First-principles data

At the SevenNet-0+D3(BJ) (machine-learned potential) level, MgCdIn4O8 (F-43m) shows a unit cell volume of 764.9 Å³, a number of formula units Z of 4 and a volume per atom of 13.66 Å³. According to PBE, Na2CuF4 (P21/c) has a unit cell volume (14 atoms) of 181.4 Å³ and a volume per atom of 12.95 Å³. According to r²SCAN+rVV10, Mg2CdSb2 (Cm) has a unit cell volume of 290.3 Å³ and a number of formula units Z of 2. According to PBEsol, Ge4S6SeTe (R3m) has a unit cell volume (hexagonal axes) of 737.1 Å³ and a number of atoms in the cell of 36. At the PBEsol level, Ti6Co2NiPd3 (Cmmm) shows a unit cell volume (Z = 2) of 332.4 Å³. At the PET-OMAD-S+D3(BJ) (machine-learned potential) level, Pd2Se3 (Cmcm) shows a unit cell volume of 408.8 Å³ and a number of formula units Z of 4. According to HSE06, CaYO2(NO2) (Cm) has a unit cell volume (14 atoms) of 194.5 Å³. At the PBEsol level, MgZn2Se3 (P3m1) shows a unit cell volume (Z = 1) of 141.8 Å³ and a volume per atom of 23.63 Å³.